{"compound": "SrLa5P6", "space_group": "C2/m", "method": "r²SCAN+rVV10", "states at the Fermi level [per eV per atom]": 0.62}
{"compound": "tetragonal GaNi9V2", "space_group": "P4/mmm, No. 123", "method": "r2SCAN", "states at the Fermi level [per eV per atom]": 0.65}
{"compound": "orthorhombic In2NbTi3", "space_group": "Cmmm, No. 65", "method": "r2SCAN", "states at the Fermi level [per eV per atom]": 0.56}
{"compound": "tetragonal tin antimonide", "space_group": "I4mm, No. 107", "method": "r²SCAN+rVV10", "states at the Fermi level [per eV per atom]": 0.31}
{"compound": "6R-calcium disilicide", "method": "r2SCAN", "states at the Fermi level [per eV per atom]": 0.15}
{"compound": "rhombohedral Ni16MgCa2", "space_group": "R3m, No. 160", "method": "r2SCAN", "states at the Fermi level [per eV per atom]": 0.99}
{"compound": "SrCaPd", "space_group": "Pnma", "method": "r2SCAN", "states at the Fermi level [per eV per atom]": 0.57}
{"compound": "Ta2NbMn9", "space_group": "P1", "method": "r2SCAN", "states at the Fermi level [per eV per atom]": 0.77}
{"compound": "hexagonal Al6CoSi2", "space_group": "P-62m, No. 189", "method": "r2SCAN", "states at the Fermi level [per eV per atom]": 0.18}
{"compound": "tetragonal Co4Ge5", "space_group": "P-4c2, No. 116", "method": "r2SCAN", "states at the Fermi level [per eV per atom]": 0.065}
{"compound": "MgCu4Ge2", "space_group": "R-3m", "method": "r2SCAN", "states at the Fermi level [per eV per atom]": 0.31}
{"compound": "tetragonal PtSc4", "space_group": "I4/m, No. 87", "method": "r2SCAN", "states at the Fermi level [per eV per atom]": 0.53}
{"compound": "tetragonal In2PdY", "space_group": "I4mm, No. 107", "method": "r2SCAN", "states at the Fermi level [per eV per atom]": 0.36}
{"compound": "rhombohedral Nb3MnCa3N8", "space_group": "R-3m, No. 166", "method": "r2SCAN", "states at the Fermi level [per eV per atom]": 0.17}
{"compound": "CeCo2As2", "space_group": "I4/mmm", "method": "r2SCAN", "states at the Fermi level [per eV per atom]": 0.62}
{"compound": "cubic In4Sb3As", "space_group": "P-43m, No. 215", "method": "r²SCAN+rVV10", "states at the Fermi level [per eV per atom]": 0.002}
{"compound": "hexagonal Nb4Zr9O3", "space_group": "P6_3/mmc, No. 194", "method": "r2SCAN", "states at the Fermi level [per eV per atom]": 0.58}
{"compound": "tetragonal Cu2PtPd", "space_group": "P4/mmm, No. 123", "method": "r2SCAN", "states at the Fermi level [per eV per atom]": 0.79}
{"compound": "tetragonal Au2Pd5Ti", "space_group": "I4/mmm, No. 139", "method": "r2SCAN", "states at the Fermi level [per eV per atom]": 0.42}
{"compound": "monoclinic Ir2B3", "space_group": "C2/m, No. 12", "method": "r2SCAN", "states at the Fermi level [per eV per atom]": 0.30}
{"compound": "tetragonal Y3Ge", "space_group": "P4_2/n, No. 86", "method": "r2SCAN", "states at the Fermi level [per eV per atom]": 0.78}
{"compound": "triclinic Mg3ScY", "space_group": "P-1, No. 2", "method": "r2SCAN", "states at the Fermi level [per eV per atom]": 0.79}
{"compound": "rhombohedral InNi8Y3", "space_group": "R3m, No. 160", "method": "r2SCAN", "states at the Fermi level [per eV per atom]": 0.72}
{"compound": "tetragonal Zn5AgPd2", "space_group": "I4/mmm, No. 139", "method": "r2SCAN", "states at the Fermi level [per eV per atom]": 0.27}
{"compound": "monoclinic Ba6Sb2AsSe", "space_group": "P2_1/c, No. 14", "method": "r²SCAN+rVV10", "states at the Fermi level [per eV per atom]": 0.33}
{"compound": "hexagonal BiZr5", "space_group": "P-62m, No. 189", "method": "r2SCAN", "states at the Fermi level [per eV per atom]": 1.10}
{"compound": "hexagonal Sn2ZnY6", "space_group": "P-62m, No. 189", "method": "r2SCAN", "states at the Fermi level [per eV per atom]": 0.52}
{"compound": "LaPd12", "space_group": "I4/mmm", "method": "r2SCAN", "states at the Fermi level [per eV per atom]": 1.31}
{"compound": "orthorhombic Ni2Hf3Ge3", "space_group": "Cmcm, No. 63", "method": "r2SCAN", "states at the Fermi level [per eV per atom]": 0.44}
{"compound": "orthorhombic IrV5", "space_group": "Cmmm, No. 65", "method": "r2SCAN", "states at the Fermi level [per eV per atom]": 0.68}
{"compound": "orthorhombic Rh5LaSb2", "space_group": "Immm, No. 71", "method": "r2SCAN", "states at the Fermi level [per eV per atom]": 0.65}
{"compound": "tetragonal Au4AgCa2Ge3", "space_group": "P-4m2, No. 115", "method": "r2SCAN", "states at the Fermi level [per eV per atom]": 0.35}